Computed values

| Compound | Space group | Theory | Result |
|---|---|---|---|
| L12 PdCu<sub>3</sub> | - | MACE-MPA-0 (machine-learned potential) | unit cell volume 51.67 Å³; number of atoms in the cell 4 |
| Cs2KVBr6 | Fm-3m | TM | unit cell volume (Z = 4) 1391 Å³ |
| LaAlSiO<sub>5</sub> | C2/c, #15 | DFT-HSE06 | cell volume 365.6 Å³; number of formula units Z 4; volume per atom 11.43 Å³ |
| hcp krypton | P6<sub>3</sub>/mmc, #194 | rev-vdW-DF2 | unit cell volume 92.70 Å³; number of atoms in the cell 2; volume per atom 46.35 Å³ |